Simulation summary

Within PBEsol+DMFT, Pt$_{2}$PdSe$_{6}$ in P$\bar{3}$1m is found to have a Sommerfeld coefficient γ of 4.995 mJ/(mol K²).

TiAg in R$\bar{3}$m was studied in PBEsol+DMFT, where its Sommerfeld coefficient γ equals 8.672 mJ/(mol K²).

PrPdPb in P$\bar{6}$2m was studied in r²SCAN (remark: 4f levels left out), where its E$_{hull}$ equals 0.0 meV per atom, its DOS(E$_{F}$) equals 0.37 per eV per atom, its band value of the electronic specific heat coefficient equals 2.64 mJ/(mol K²), its density equals 10.3 g/cm^3 and its formation energy per atom including spin-orbit coupling equals -0.810 eV atom⁻¹.

Within r²SCAN, FePt$_{2}$Cu$_{3}$ in Fddd is found to have an E$_{hull}$ of 55 meV per atom, a cohesive energy of the solid of 4.79 eV atom⁻¹, a DOS(E$_{F}$) of 0.51 per eV per atom, a band value of the electronic specific heat coefficient of 7.26 mJ/(mol K²), a density of 13.52 g/cm^3 and a formation energy per atom including spin-orbit coupling of -0.158 eV atom⁻¹.

Within r²SCAN, Y$_{6}$GeC$_{2}$S$_{3}$ in C2/m is found to have an E$_{hull}$ of 62 meV per atom, a cohesive energy of the solid of 5.93 eV atom⁻¹, a DOS(E$_{F}$) of 0.10 per eV per atom, a band value of the electronic specific heat coefficient of 2.9 mJ/(mol K²) and a density of 4.88 g/cm^3.

quadruple perovskite NdCu3Ru4O12 was studied in r²SCAN, where its E$_{hull}$ equals 14 meV per atom, its DOS(E$_{F}$) equals 0.37 per eV per atom, its band value of the electronic specific heat coefficient equals 17.4 mJ/(mol K²), its density equals 7.46 g/cm^3 and its net magnetic moment excluding 4f moments equals 4 μB per formula unit.

CaFeAl3 in Pm-3m was studied in r²SCAN, where its E$_{hull}$ equals 140 meV per atom, its cohesive energy of the solid equals 3.69 eV atom⁻¹, its DOS(E$_{F}$) equals 0.22 per eV per atom, its band value of the electronic specific heat coefficient equals 2.60 mJ/(mol K²) and its density equals 3.12 g/cm^3.

MoC in Cmcm (at 4 GPa) was studied in PBEsol+DMFT, where its Sommerfeld coefficient γ equals 2.512 mJ/(mol K²). As measured, MoC (phase not stated) at ambient pressure has a Sommerfeld coefficient of 4.4 mJ/(mol K²) (nearly stoichiometric, composition closest to 1:1).